{"compound": "Ta2W2Mo3", "space_group": "C2/m, No. 12", "method": "DFT-r2SCAN", "unit cell volume [Å³]": 228.8, "number of atoms in the cell": 14}
{"compound": "ordered Pt2Si0.25Ge0.75", "space_group": "P4/mmm, No. 123", "method": "DFT-PBE", "unit cell volume [Å³]": 201.1, "number of atoms in the cell": 12, "volume per atom [Å³]": 16.76}
{"compound": "SnSiSSe3", "space_group": "P3m1, No. 156", "method": "r2SCAN+D3(BJ)", "unit cell volume [Å³]": 138.3, "number of atoms in the cell": 6}
{"compound": "MnPdGe", "space_group": "Pnma, No. 62", "method": "DFT-r2SCAN", "unit cell volume [Å³]": 185.5, "number of formula units Z": 4}
{"compound": "MgB", "space_group": "R-3m, No. 166", "method": "DFT-r2SCAN", "unit cell volume (hexagonal axes) [Å³]": 151.4, "number of atoms in the cell": 12, "volume per atom [Å³]": 12.62}
{"compound": "LaAlSi", "space_group": "I41md", "method": "MACE-MPA-0 (machine-learned potential)", "unit cell volume (12 atoms) [Å³]": 274.4}
{"compound": "C5H6ClN3O", "space_group": "P21/c", "method": "r2SCAN+rVV10", "unit cell volume [Å³]": 638.7, "number of formula units Z": 4}
{"compound": "Ti2VZn", "space_group": "P4/mmm", "method": "rVV10", "unit cell volume [Å³]": 62.37, "number of atoms in the cell": 4}
{"compound": "Ti3Co", "space_group": "P6_3/mmc, No. 194", "method": "HSE12s", "remark": "doubtful: it relaxed to a cell whose proportions differ from the given one's by over 8%", "unit cell volume [Å³]": 117.6, "number of atoms in the cell": 8}
{"compound": "ordered HgSe0.5Te0.5", "space_group": "R3m, No. 160", "method": "optB88-vdW", "unit cell volume (hexagonal axes) [Å³]": 412.1, "number of atoms in the cell": 12}
{"compound": "ordered GaP0.5As0.5", "space_group": "Pmn2_1, No. 31", "method": "GFN1-xTB (tight binding)", "unit cell volume (8 atoms) [Å³]": 185.8, "volume per atom [Å³]": 23.22}
{"compound": "LaRhAsO", "space_group": "P4/nmm, No. 129", "method": "MACE-MPA-0 (machine-learned potential)", "unit cell volume [Å³]": 144.3, "number of formula units Z": 2, "volume per atom [Å³]": 18.03}
{"compound": "Mn2Pd", "space_group": "P-3m1, No. 164", "method": "DFT-PBEsol", "remark": "doubtful", "unit cell volume (3 atoms) [Å³]": 35.41, "volume per atom [Å³]": 11.80}
{"compound": "In2Ga2PAs3", "space_group": "F-43m, No. 216", "method": "DFT-r2SCAN", "unit cell volume [Å³]": 1596, "number of formula units Z": 8}
{"compound": "KNaH2", "space_group": "P4/mmm, No. 123", "method": "DFT-PBEsol", "unit cell volume [Å³]": 73.06, "number of formula units Z": 1}
{"compound": "Hf4O2AsTe", "space_group": "P-6m2, No. 187", "method": "BEEF-vdW", "unit cell volume (8 atoms) [Å³]": 134.0}